DFT results

formula & space group & case & theory & remark & result \\
\hline
dibismuth tritelluride (Bi$_{2}$Te$_{3}$) & C2/m, #12 & hole-type charge carriers & r2SCAN + SOC & The undoped crystal's own electrons and holes change the coefficient by 10 μV/K or more up to 10¹⁹ per cm³ at 300 K, up to 10²⁰ at 600 K and up to 10²⁰ at 900 K, and the second set's often at heavier doping and lower temperature too. Those values, of which some even have their sign reversed, hang on the gap, and on giving electrons and holes the same relaxation time. r2SCAN usually makes a gap too narrow. HSE06 gives these bands a gap of 0.13 eV & S at carrier concentration 1e+18 cm⁻³ and T = 900 K -21 μV K⁻¹; S at carrier concentration 1e+19 cm⁻³ and T = 900 K -10 μV K⁻¹; S at carrier concentration 1e+20 cm⁻³ and T = 900 K 88 μV K⁻¹; S at carrier concentration 1e+21 cm⁻³ and T = 900 K 106 μV K⁻¹ \\
RhAsS & Pca2$_{1}$, #29 & hole-type charge carriers & HSE06 + SOC & - & S at carrier concentration 1e+18 cm⁻³ and T = 900 K 738 μV K⁻¹; S at carrier concentration 1e+19 cm⁻³ and T = 900 K 540 μV K⁻¹; S at carrier concentration 1e+20 cm⁻³ and T = 900 K 343 μV K⁻¹; S at carrier concentration 1e+21 cm⁻³ and T = 900 K 161 μV K⁻¹ \\
CaLa$_{2}$Ta$_{2}$N$_{6}$ & I4/mmm, #139 & hole-type charge carriers & HSE06 + SOC & - & S at carrier concentration 1e+18 cm⁻³ and T = 900 K 68 μV K⁻¹; S at carrier concentration 1e+19 cm⁻³ and T = 900 K 412 μV K⁻¹; S at carrier concentration 1e+20 cm⁻³ and T = 900 K 236 μV K⁻¹; S at carrier concentration 1e+21 cm⁻³ and T = 900 K 88 μV K⁻¹ \\
CaTiGeO$_{5}$ & C2/c, #15 & electron transport & HSE06 + SOC & - & S at carrier concentration 1e+18 cm⁻³ and T = 900 K -724 μV K⁻¹; S at carrier concentration 1e+19 cm⁻³ and T = 900 K -526 μV K⁻¹; S at carrier concentration 1e+20 cm⁻³ and T = 900 K -334 μV K⁻¹; S at carrier concentration 1e+21 cm⁻³ and T = 900 K -173 μV K⁻¹ \\
Mg$_{2}$Rh$_{5}$GaB$_{2}$ & P4/mbm, #127 & electron transport & r2SCAN + SOC & The undoped crystal's own electrons and holes change the coefficient by 10 μV/K or more up to 10²¹ per cm³ at 300 K, up to 10²¹ at 600 K and up to 10²¹ at 900 K, and the second set's often at heavier doping and lower temperature too. Those values, of which some even have their sign reversed, hang on the overlap, and on giving electrons and holes the same relaxation time. r2SCAN can close a real gap & S at carrier concentration 1e+18 cm⁻³ and T = 900 K 25 μV K⁻¹; S at carrier concentration 1e+19 cm⁻³ and T = 900 K 25 μV K⁻¹; S at carrier concentration 1e+20 cm⁻³ and T = 900 K 26 μV K⁻¹; S at carrier concentration 1e+21 cm⁻³ and T = 900 K 28 μV K⁻¹ \\
SrSiP$_{2}$ & I-42d, #122 & hole-type charge carriers & r2SCAN + SOC & - & S at carrier concentration 1e+18 cm⁻³ and T = 900 K 550 μV K⁻¹; S at carrier concentration 1e+19 cm⁻³ and T = 900 K 354 μV K⁻¹; S at carrier concentration 1e+20 cm⁻³ and T = 900 K 174 μV K⁻¹; S at carrier concentration 1e+21 cm⁻³ and T = 900 K 78 μV K⁻¹ \\
Sr$_{2}$PtTeO$_{6}$ & C2/m, #12 & hole-type charge carriers & r2SCAN + SOC & - & S at carrier concentration 1e+18 cm⁻³ and T = 900 K 798 μV K⁻¹; S at carrier concentration 1e+19 cm⁻³ and T = 900 K 600 μV K⁻¹; S at carrier concentration 1e+20 cm⁻³ and T = 900 K 401 μV K⁻¹; S at carrier concentration 1e+21 cm⁻³ and T = 900 K 202 μV K⁻¹ \\
Cu$_{2}$HgSnTeS$_{3}$ & Cm, #8 & electron transport & HSE06 + SOC & - & S at carrier concentration 1e+18 cm⁻³ and T = 900 K -260 μV K⁻¹; S at carrier concentration 1e+19 cm⁻³ and T = 900 K -202 μV K⁻¹; S at carrier concentration 1e+20 cm⁻³ and T = 900 K -108 μV K⁻¹ \\
NaPTeO$_{5}$ & P-1, #2 & electron transport & r2SCAN + SOC & - & S at carrier concentration 1e+18 cm⁻³ and T = 900 K -733 μV K⁻¹; S at carrier concentration 1e+19 cm⁻³ and T = 900 K -534 μV K⁻¹; S at carrier concentration 1e+20 cm⁻³ and T = 900 K -337 μV K⁻¹; S at carrier concentration 1e+21 cm⁻³ and T = 900 K -144 μV K⁻¹ \\
AgGaSiO4 & I-4 & holes & r2SCAN + SOC & The holes are so heavy that they may hop rather than move in bands, which the calculation assumes & S at carrier concentration 1e+18 cm⁻³ and T = 900 K 850 μV K⁻¹; S at carrier concentration 1e+19 cm⁻³ and T = 900 K 651 μV K⁻¹; S at carrier concentration 1e+20 cm⁻³ and T = 900 K 453 μV K⁻¹; S at carrier concentration 1e+21 cm⁻³ and T = 900 K 252 μV K⁻¹ \\
CaAl$_{2}$TiO$_{6}$ & C2/c, #15 & electron transport & r2SCAN + SOC & The electrons are so heavy that they may hop rather than move in bands, which the calculation assumes & S at carrier concentration 1e+18 cm⁻³ and T = 900 K -842 μV K⁻¹; S at carrier concentration 1e+19 cm⁻³ and T = 900 K -644 μV K⁻¹; S at carrier concentration 1e+20 cm⁻³ and T = 900 K -445 μV K⁻¹; S at carrier concentration 1e+21 cm⁻³ and T = 900 K -244 μV K⁻¹ \\
Sr$_{2}$ScAlO$_{5}$ & Ima2, #46 & electron transport & r2SCAN + SOC & - & S at carrier concentration 1e+18 cm⁻³ and T = 900 K -563 μV K⁻¹; S at carrier concentration 1e+19 cm⁻³ and T = 900 K -366 μV K⁻¹; S at carrier concentration 1e+20 cm⁻³ and T = 900 K -181 μV K⁻¹; S at carrier concentration 1e+21 cm⁻³ and T = 900 K -58 μV K⁻¹ \\